Calculated properties

Within r2SCAN with the gap of G0W0 from r2SCAN, with independent particles, LaOSbZn (P4/nmm, #129) (gap: G0W0, wavelength: 248, period: 100, width: 30, height: 150) is found to have a film's refractive index n at 248 nm of 1.85 and a film's extinction coefficient k at 248 nm of 2.70. Within PBEsol with the gap of HSE06, with independent particles, HfN6Ti2Zn3 (P3m1, #156) (gap: HSE06, wavelength: 248, period: 100, width: 30, height: 150) is found to have a film's refractive index n at 248 nm of 2.97 and a film's extinction coefficient k at 248 nm of 1.83.